First-principles data

stannite SnCdCu2Te4 was studied in PBE0, where its calculated band gap equals 1.24 eV.

chromium(III) nitride [P-6m2] was studied in DFT (r2SCAN), where its energy of formation equals -0.53 eV per atom. As measured, CrN (Fm-3m) has a formation enthalpy of -117.2 kJ/mol (298 K).

SnAlAgS4 [I-4] was studied in DFT (r2SCAN), where its elastic constant (C16) equals -0.2 GPa.

α-LiAlO2 [R-3m] was studied in hybrid DFT (HSE06), where its calculated band gap equals 8.45 eV.

Within HSE06 with spin–orbit coupling, hole carriers in InAuS2 [P63/mmc] is found to have a highest power factor over relaxation time (300 K) of 40 ×10¹⁰ W/(m K² s), a highest power factor over relaxation time (600 K) of 79 ×10¹⁰ W/(m K² s) and a highest power factor over relaxation time (900 K) of 110 ×10¹⁰ W/(m K² s).

Within r2SCAN with HSE06 band edges, the Zr2Pd–H-terminated diamond(111) interface (remark: this method failed its lab check) is found to have an electron barrier of 4.26 eV and a hole barrier of 1.04 eV.

Within DFT (PBEsol), PtScMg [Cmcm] (remark: without LO-TO splitting) is found to have a top optical phonon of 386 cm⁻¹.

VTa4NbC6 [P3m1] was studied in hybrid DFT (HSE06), where its calculated band gap equals 0.00 eV.